According to r2SCAN meta-GGA, orthorhombic BiIn₂MoO₈ in Cmmm has a theoretical bandgap energy of 0.00 eV.

According to WC, orthorhombic Pb₃SnSe₂S₂ in Pmm2 (superlattice with 1/1 periodicity) (remark: doubtful) has an average volume per atom of 27.1 Å³/atom.

At the r2SCAN meta-GGA level, monoclinic LiBi₂IrO₆ in P2₁/c shows an average volume per atom of 12.7 Å³/atom.

According to r2SCAN meta-GGA, Sr3Ga4Si2 in C2/m has a K_0 of 55 GPa.

According to HSE06 with spin–orbit coupling, orthorhombic hafnium pentatelluride (HfTe₅) in Cmcm has a thermoelectric power of the undoped crystal parallel to the c axis at 300 K of -118 uV/K, a thermoelectric power of the undoped crystal parallel to the c axis at 600 K of -135 uV/K and a thermoelectric power of the undoped crystal parallel to the c axis at 900 K of -125 uV/K.

According to r2SCAN meta-GGA, the Mössbauer hyperfine parameters of 119Sn in hexagonal HfSnAs₂ in P6̄m2 has a δ(Sn) relative to CaSnO₃ or SnO₂ of 3.27 mm/s, a quadrupole splitting (QS) at the Sn site of 0.14 mm/s, an EFG V_zz (Sn) of -1.74 ×10²¹ V/m² and an EFG asymmetry parameter η at the Sn site of 0.00.

According to r2SCAN shifted to the HSE06 gap with spin–orbit coupling, trigonal NaCaBiCl₆ in P3̄1c has a refractive index for 589 nm light polarised normal to the c axis of 1.97 and a refractive index for 589 nm light polarised parallel to the c-axis of 1.92.

According to r2SCAN meta-GGA, tetragonal Sr₈Rh₃IrO₁₆ in I4̄ has a logarithmic volume derivative of the magnetic moment of 0.11.

At the r2SCAN+rVV10 level, trigonal WMo₃Te₆Se₂ in P3m1 shows a minimum molybdenum–selenium bond distance d_min of 2.57 Å, a minimum molybdenum–tellurium bond distance d_min of 2.71 Å and a minimum tungsten–tellurium bond distance d_min of 2.71 Å.

According to HSE06 hybrid DFT, monoclinic CsHgHF₆ in Cm has a theoretical bandgap energy of 2.01 eV.

At the HSE06 with spin–orbit coupling level, free holes in triclinic Ag₄Hg₃Sn₂Se₉ in P1 shows a Seebeck coefficient at 900 K and a carrier concentration of 1e+18 cm⁻³ of 547 uV/K, a Seebeck coefficient at 900 K and a carrier concentration of 1e+19 cm⁻³ of 502 uV/K, a Seebeck coefficient at 900 K and a carrier concentration of 1e+20 cm⁻³ of 311 uV/K and a Seebeck coefficient at 900 K and a carrier concentration of 1e+21 cm⁻³ of 142 uV/K.

According to r2SCAN meta-GGA, orthorhombic Cu₄AuZn₃ in Pmma has a lightness in the CIE L*a*b* color space of 91, a CIE a* of -2, a b* coordinate in CIELAB colour space of 22 and a C*_ab of 23.

At the r2SCAN+rVV10 level, rhombohedral Th₂IrBr₂ in R3̄m shows a Br 4p orbital occupancy per atom of 5.3 and a mean energy of the filled bromine 4p states measured from the Fermi level of -4.67 eV.

According to r2SCAN+rVV10, a-Si₀.₁₁As₀.₃₁Se₀.₃₁S₀.₂₇ (remark: a learned potential made the glass; this method failed its lab check; its conductivities tend to be low) has a thermal conductivity at 600 K from Allen-Feldman theory of 0.147 W/(m K).

According to r2SCAN meta-GGA, tetragonal V₅B₂As in I4/mcm has a resistivity–mean free path product along the worst axis of 23.4 ×10⁻¹⁶ Ω m².

According to TASK, α-Ga₄GeO₈ has a theoretical bandgap energy of 4.10 eV.